Computed values

When FPSi (P3m1) is calculated with r2SCAN+rVV10, the heat of formation is -1.44 eV atom⁻¹.
When BaCaCl2H4Sr (I4mm) is calculated with r2SCAN, the heat of formation is -1.42 eV atom⁻¹.
We ran rev-vdW-DF2 on Mn3Ta2O8 (I41/a) and found that its heat of formation is -2.30 eV atom⁻¹.
When langasite-type STGS is calculated with r2SCAN0, the heat of formation is -2.98 eV atom⁻¹.
When NTaTi3 (Pm-3m) is calculated with MS2 (remark: doubtful: it includes the strain energy of another functional's geometry), the heat of formation is -0.75 eV atom⁻¹.
When AlSiCN (P3m1) is calculated with TM, the heat of formation is -0.86 eV atom⁻¹.
When In3Zn2 (P6_3/mmc) is calculated with r2SCAN, the heat of formation is 0.01 eV atom⁻¹.
When CuMgPtTi (F-43m) is calculated with OFR2, the heat of formation is -0.53 eV atom⁻¹.
When HfMgNSc2 (P4/mmm) is calculated with r2SCAN, the heat of formation is -0.84 eV atom⁻¹.
When CNb6S2 (P2_1/c) is calculated with r2SCAN, the heat of formation is -0.62 eV atom⁻¹.
We ran PBEsol+D3(BJ) on Br7ClSr4 (P-43m) (remark: doubtful: it includes the strain energy of another functional's geometry) and found that its heat of formation is -2.47 eV atom⁻¹.
When ClF8P (Pcca) is calculated with r2SCAN+rVV10, the heat of formation is -1.99 eV atom⁻¹. As measured, ClF8P (phase not stated) has a formation enthalpy of -436.7 kcal/mol, or -1.894 eV/atom (298 K).